Compound, Symmetry, Method, Result
Pb2TiNbO6, No. 123, DFT (PBE), unit-cell volume 130.6 Å³; number of atoms in the cell 10; volume per atom 13.06 Å³
HfSiC2, Cm, DFT (PBEsol), cell volume V 406.6 Å³; number of atoms in the cell 32
Ga4BP5, No. 119, DFT (PBEsol), unit-cell volume 364.1 Å³; number of atoms in the cell 20
Pd2As, P-62m, DFT (r2SCAN), unit cell volume 140.8 Å³; number of formula units Z 3
alpha-elemental tin, -, GFN1-xTB (tight binding), unit-cell volume (8 atoms) 275.4 Å³; volume per atom 34.43 Å³
NbMo3B5, Cmcm, DFT (r2SCAN), unit cell volume 357.5 Å³; number of formula units Z 4; volume per atom 9.930 Å³
NpS (neptunium monosulfide), No. 221, PBEsol+D3(BJ), unit cell volume 34.98 Å³; number of formula units Z 1
CoCu2, No. 164, MEAM (force field), conventional cell volume 34.95 Å³; number of atoms in the cell 3
In2AlN2As, No. 156, DFT-LDA, conventional cell volume (Z = 2) 195.8 Å³
ordered Hf0.25Zr0.75Mn2, No. 156, DFT (PBEsol), conventional cell volume (12 atoms) 164.7 Å³; volume per atom 13.73 Å³
chalcopyrite CuBSe2, No. 122, DFT (r2SCAN), cell volume 270.5 Å³; number of formula units Z 4
K2BaI4, No. 122, DFT (r2SCAN), volume of the conventional unit cell (28 atoms) 1193 Å³; volume per atom 42.60 Å³